Simulation summary

Q: What does optB86b-vdW give for Li$_2$SnSe$_3$ (Cc, No. 9)?
A: The unit cell volume (Z = 4) is 613.9 Å³.

Q: What does GFN1-xTB (tight binding) give for InGa6P7 (R3m)?
A: The volume of the conventional unit cell (hexagonal axes, 42 atoms) is 958.7 Å³.

Task: estimate the PBEsol result for Sc5AlN6 (Pmmm).
Answer: unit cell volume (12 atoms) 128.7 Å³

Task: estimate the r²SCAN result for Cu2InGaSe4 (I-4).
Answer: unit cell volume 402.3 Å³ and number of formula units Z 2

Task: estimate the PET-OMAD-S (machine-learned potential) result for orthorhombic magnesium silicon nitride.
Answer: unit cell volume (16 atoms) 170.8 Å³

Task: estimate the r²SCAN result for Ni$_2$RhAl (P4/mmm, No. 123).
Answer: conventional cell volume (Z = 1) 47.99 Å³

Task: estimate the PBEsol result for BaZrO$_3$ (barium zirconium oxide) (P6$_3$/mmc, No. 194).
Answer: cell volume V (30 atoms) 455.3 Å³

Task: estimate the PBEsol result for Ca$_3$Zn (Pm-3m, No. 221).
Answer: unit-cell volume (Z = 1) 124.2 Å³ and volume per atom 31.04 Å³

Task: estimate the r2SCAN+D3(BJ)-ATM result for NbWS$_4$ (P-6m2, No. 187).
Answer: unit-cell volume (Z = 1) 113.3 Å³

Q: What does r²SCAN give for LaCuBi2 (P4/nmm)?
A: The unit-cell volume (Z = 2) is 215.0 Å³.

Q: What does PBEsol give for KMnVF$_6$ (P312, No. 149)?
A: The conventional cell volume is 143.4 Å³ and the number of atoms in the cell is 9.

Q: What does PBEsol give for γ-copper monobromide?
A: The cell volume V is 174.6 Å³ and the number of atoms in the cell is 8.